Compound & Symmetry & Functional & Remark & Result \\
\hline
Ti$_5$Nb$_2$O$_{14}$ (titanium niobium oxide) & Cmmm, #65 & DFT (r2SCAN) & - & unit cell volume 912.2 Å³; number of atoms in the cell 84; volume per atom 10.86 Å³ \\
intermetallic CuAu$_{11}$ & Cmcm, #63 & DFT (r2SCAN) & - & volume of the unit cell (48 atoms) 829.9 Å³ \\
intermetallic MnPdPtGa & I$\bar{4}$m2, #119 & DFT (r2SCAN) & - & unit cell volume 117.5 Å³; number of formula units Z 2 \\
CuZr & Cm & EAM (force field) & doubtful: it relaxed to a cell whose proportions differ from the given one's by over 8% & volume of the unit cell 291.0 Å³; number of formula units Z 8 \\
intermetallic Ba$_2$HgIn & Immm, #71 & DFT-PBEsol & - & conventional cell volume 283.2 Å³; number of atoms in the cell 8 \\
La$_6$TeO$_{12}$ & R$\bar{3}$, #148 & DFT (r2SCAN) & - & cell volume V (hexagonal axes) 921.7 Å³; number of atoms in the cell 57 \\
TaP (tantalum phosphide) & I4$_1$md, #109 & DFT-PBE & - & cell volume V 127.1 Å³; number of formula units Z 4; volume per atom 15.89 Å³ \\
Bi$_3$SbTe$_6$ & Pm, #6 & GFN1-xTB (tight binding) & - & volume of the conventional unit cell 303.9 Å³; number of formula units Z 1 \\
CdZnO$_2$ (cadmium zinc oxide) & P3m1, #156 & DFT (r2SCAN) & - & unit cell volume 112.5 Å³; number of formula units Z 2 \\
MoNbAl6 & C2/m & DFT (LDA) & - & conventional cell volume (Z = 2) 238.6 Å³; volume per atom 14.91 Å³ \\
NbTaV & Imma & DFT-PBEsol & - & conventional cell volume 199.0 Å³; number of atoms in the cell 12 \\
Hf$_3$TiC$_2$Ge$_2$ & P3m1, #156 & HSE03 & - & conventional cell volume (8 atoms) 121.7 Å³ \\
SbSeS & C2/m, #12 & revPBE+D3(BJ) & - & unit-cell volume 564.2 Å³; number of formula units Z 8 \\
cubic perovskite PbTiO$_3$ & - & DFT (r2SCAN) & - & cell volume (Z = 1) 61.14 Å³ \\
ScInN$_2$ (scandium indium nitride) & I4$_1$/amd, #141 & DFT (r2SCAN) & - & volume of the unit cell 192.5 Å³; number of atoms in the cell 16 \\
MgZnO$_2$ (magnesium zinc oxide) & P4/mmm, #123 & PBEsol+D3(BJ) & - & unit cell volume 37.50 Å³; number of formula units Z 1 \\
NaMgP (sodium magnesium phosphide) & P4/nmm, #129 & DFT-PBEsol & - & unit cell volume (Z = 2) 126.5 Å³ \\
CuNiO2 & C2/c & DFT (r2SCAN) & - & unit cell volume (Z = 8) 301.4 Å³ \\
monoclinic ordered Hg0.25Zn0.75Se0.25S0.25Te0.5 & Cm & DFT-PBE & - & conventional cell volume 434.8 Å³; number of atoms in the cell 16; volume per atom 27.18 Å³ \\
γ-AgI & - & DFT (r2SCAN) & - & cell volume (Z = 4) 283.6 Å³ \\
intermetallic MgYAuGa & F$\bar{4}$3m, #216 & WC & - & volume of the unit cell 318.7 Å³; number of formula units Z 4 \\
YNiGe2 & Cmcm & MACE-MPA-0 (machine-learned potential) & - & cell volume 289.1 Å³; number of formula units Z 4 \\
K3Ce2AcSe6 & C2/m & r²SCAN+rVV10 & - & unit cell volume 769.7 Å³; number of formula units Z 2 \\
TiOBr & Pmmn & DFT (LDA) & - & conventional cell volume (6 atoms) 101.1 Å³ \\
intermetallic ZrTaGa$_4$ & C2/m, #12 & DFT (r2SCAN) & - & volume of the unit cell 401.8 Å³; number of formula units Z 4 \\
HfSeTe & Cm & r²SCAN+D3(BJ) & - & conventional cell volume 511.7 Å³; number of atoms in the cell 18; volume per atom 28.43 Å³ \\
Ni5In4Sn & Cm & PET-OMat-S (machine-learned potential) & - & conventional cell volume (Z = 2) 339.8 Å³ \\
RbInW$_2$O$_8$ (rubidium indium tungsten oxide) & P$\bar{3}$m1, #164 & DFT (r2SCAN) & - & conventional cell volume 226.6 Å³; number of formula units Z 1 \\
MgCu$_2$Si (magnesium copper silicide) & P6$_3$/mmc, #194 & MACE-MPA-0 (machine-learned potential) & - & unit cell volume 114.9 Å³; number of formula units Z 2 \\
Pb$_3$ZnTiGe$_4$O$_{14}$ & C2, #5 & DFT (r2SCAN) & - & unit cell volume 630.7 Å³; number of formula units Z 2; volume per atom 13.71 Å³ \\
CuCl$_2$ (copper chloride) & P2$_1$/c, #14 & optPBE-vdW & - & conventional cell volume (Z = 2) 130.8 Å³ \\
intermetallic BaSr & Pm$\bar{3}$m, #221 & DFT (r2SCAN) & - & unit cell volume 121.6 Å³; number of formula units Z 1 \\